DFT results

LDA predicts that titanium incorporated on the zirconium sublattice (Ti_{Zr}) (site 3 of 3) in trigonal CGa6Zr10 (P-31m, #162) (10% Ti) has a density of states within about 0.4 eV of the Fermi level of 0.855 states/eV per atom.
OFR2 gives tetragonal Ag2La4O (I4/mmm, #139) a density of states within about 0.4 eV of the Fermi level of 0.906 states/eV per atom.
HSE06+D3(BJ) predicts that trigonal Hf4S9TaTe (P3m1, #156) has a density of states within about 0.4 eV of the Fermi level of 0.203 states/eV per atom.
LDA predicts that tetragonal SbSc4Te3 (I4/mmm, #139) has a density of states within about 0.4 eV of the Fermi level of 0.659 states/eV per atom.
LDA predicts that tetragonal BiPu2Sb (P4/mmm, #123) has a density of states within about 0.4 eV of the Fermi level of 3.799 states/eV per atom, a spin polarisation near the Fermi level of 93.96 %, a largest spin moment on one atom of 4.835 μB and an energy of mixing from PuBi and PuSb in the Fm-3m structure of 6.654 meV/atom.
r2SCAN+SOC predicts that Sc substituting for Ta in Ta2W3Mo2 (C2/m) (25% Sc) has a density of states within about 0.4 eV of the Fermi level of 0.522 states/eV per atom.
HSE06 predicts that rhombohedral O6SbSr3 (R-3, #148) has a density of states within about 0.4 eV of the Fermi level of 0.588 states/eV per atom.
LDA predicts that rhodium incorporated on the vanadium sublattice (Rh_{V}) (site 1 of 3) in trigonal Ba5O14V5 (P-3m1, #164) (1 in 5) has a density of states within about 0.4 eV of the Fermi level of 0.336 states/eV per atom, a spin polarisation near the Fermi level of 42.01 %, a net spin moment of the cell of 5.115 μB and a largest spin moment on one atom of 1.714 μB.